Computed values

DFT (r2SCAN) gives the (10-14) surface of GdAlO3 in R-3c (ending in O over GdAlO) an O surface-atom displacement along the outward normal, referenced to the slab center of -0.17 Å.
DFT (r2SCAN) predicts that the Hf2Cr2C3 (001) surface in C2/m, monoclinic (terminated by Cr over C) has a Cr surface-atom displacement along the outward normal, referenced to the slab center of -0.03 Å.
DFT (r2SCAN) gives the HfCuGe (100) surface in Pnma, orthorhombic (terminated by Hf over Cu) a Hf surface-atom displacement along the outward normal, referenced to the slab center of -0.32 Å.
DFT (r2SCAN) predicts that the (100) surface plane of kyawthuite (BiSbO4) (terminated by half a layer of Bi over O) has a Bi surface-atom displacement along the outward normal, referenced to the slab center of -0.64 Å.
DFT (r2SCAN) predicts that the FeGe2 (110) surface in Fm-3m, cubic (terminated by half a layer of FeGe2 over FeGe2) has a Fe surface-atom displacement along the outward normal, referenced to the slab center of -0.08 Å and a Ge surface-atom displacement along the outward normal, referenced to the slab center of -0.10 Å.
r2SCAN+rVV10 predicts that the In2Se5 (40-1) surface in C2/m, monoclinic (terminated by Se over Se and In) has a Se surface-atom displacement along the outward normal, referenced to the slab center of 0.00 Å.
DFT (r2SCAN) predicts that the (001) surface of orthorhombic MnNiGe in Pnma (ending in Mn over Ge) has a Mn surface-atom displacement along the outward normal, referenced to the slab center of -0.16 Å.
r2SCAN+rVV10 gives the (20-1) surface of SbTeSe in C2/m (ending in SbTeSe over SbTeSe) a Sb surface-atom displacement along the outward normal, referenced to the slab center of 0.02 Å, a Te surface-atom displacement along the outward normal, referenced to the slab center of -0.03 Å and a Se surface-atom displacement along the outward normal, referenced to the slab center of -0.01 Å.